| Crystal | Space group | System | Functional | Remark | Result |
|---|---|---|---|---|---|
| Ti2CN4 | No. 143 | - | r2SCAN+rVV10 | - | net spin moment 0.0 μB per atom |
| Y5Fe2 | C2/c | - | r²SCAN | - | heat of formation 0.2 eV atom⁻¹ |
| NbPt2Ni | No. 119 | - | r²SCAN | - | average volume per atom 15 Å^3/atom |
| Ga2TeSe2 | No. 9 | - | r2SCAN+rVV10 | - | density ρ 5.29 g/cm3; signed distance to the hull of all other phases (positive above) 31 meV per atom; cohesive energy E_c 3.35 eV atom⁻¹ |
| HfMn4Sn | F-43m | - | r²SCAN | - | Mn quadrupolar coupling constant C_Q (absolute value) 44.3 MHz; highest Mn NQR frequency 12.7 MHz; main component V_zz of the EFG tensor at Sn -2.32 ×10²¹ V/m²; η_Q(Sn) 0.00 |
| MoH2Br8 | C2/m | - | r2SCAN + spin-orbit coupling | - | hole-band spin splitting 0.00 meV; spin-splitting parameter α of the valence band 0.00 eV Å; spin-orbit-induced spin splitting in the conduction band 0.00 meV; conduction band spin splitting parameter α_c 0.00 eV Å |
| WPd2 | No. 139 | - | r²SCAN | metallic, and in good metals electrons carry most of the heat | ratio of bulk modulus to shear modulus 2.37; compressional wave velocity 4.93 km s⁻¹; v_t 2.56 km s⁻¹; average sound velocity 2.87 km s⁻¹; Debye temperature (Θ_D) 346 K; κ_ph,min 0.92 W/(m·K) |
| MnPb4 | No. 229 | - | HSE06 | - | net spin moment 0.9 μB per atom |
| RuPSe | No. 14 | vacancy on the Ru sublattice | r2SCAN with HSE06 band edges | further charges may be stable | (+/0) thermodynamic transition level above the valence band edge 0.40 eV; donor ionization energy (+/0) 0.41 eV; acceptor ionization energy (0/-) 0.62 eV; (0/-) thermodynamic transition level below the conduction band edge 0.20 eV; (-/2-) thermodynamic transition level above the valence band edge 0.72 eV; (-/2-) thermodynamic transition level below the conduction band edge 0.10 eV |
| Nb3Te4 | No. 176 | isolated Rh solute atom | r2SCAN+rVV10 | it replaces Nb | enthalpy of solution at saturation 0.88 eV; solute misfit volume -1.1 Å³ per solute atom |
| Ba2SnBi2(001) surface | No. 71 | 15.3-Å-thick slab | r²SCAN | - | ⟨d_NN⟩ 3.387 Å; film thickness t from the outermost nuclear positions 14.28 Å; minimum interatomic distance 3.184 Å |
| Sr4Au5Ge2 | P2/m | - | r²SCAN | - | volume-normalized absorption cross section of a small nanosphere in water (400–700 nm) 22 μm²/μm³; volume-normalized absorption cross section of a small nanosphere in water (700–1350 nm) 9.6 μm²/μm³ |
| Nb4GaGeC2 | P-6m2 | - | r²SCAN | - | Re ε_r at 633 nm wavelength 3.7; imaginary dielectric function ε_2(633 nm) 18 |
| C18H16O6 | No. 2 | - | HSE06 | - | calculated minimum direct band gap 2.48 eV; bandgap calculated with spin–orbit coupling (SOC) 2.12 eV |
| CaScGa2 | No. 123 | - | r²SCAN | - | imaginary dielectric function ε_2 (interband only) at 3 eV 13; imaginary dielectric function ε_2 (interband only) at 5 eV 6.1 |
| ordered AgCuAl0.5In0.5GaSe2Te2 | No. 5 | - | HSE06 | - | calculated minimum direct energy gap 1.193 eV |
| Bi15Sc16RuS48 | No. 146 | - | r²SCAN | - | bulk modulus K 67 GPa |
| LaMnGa4 | No. 51 | - | r²SCAN | - | net spin moment 0.0 μB per atom |
| ordered In0.75Ga0.25Te0.25Se0.5S0.25 | No. 6 | - | rev-vdW-DF2 | - | calculated E_g 0.3 eV |
| Cd (0001)/HfS2 monolayer contact | - | - | r2SCAN+rVV10 | - | energy per unit area to separate the interface into unrelaxed slabs 0.481 J m-2; interlayer spacing at the contact 3.03 Å; work function Φ of the contact 4.05 eV; vacuum level with the sheet relative to that without it 1.00 eV |
| MoGa2 | No. 180 | -1.5% (0001) biaxial strain | r²SCAN | - | strain perpendicular to the (0001) plane 0.480 % |
| SrMgZrVO6 | No. 216 | - | r²SCAN | - | heat of formation -2.9 eV atom⁻¹ |
| ErFeB4 | No. 55 | - | r²SCAN | - | density of electronic states at ε_F 0.19 per eV per atom |
| Zr4Cu3P8 | No. 115 | - | r²SCAN | - | Re ε_r at 633 nm wavelength 3.7; imaginary dielectric function ε_2(633 nm) 22 |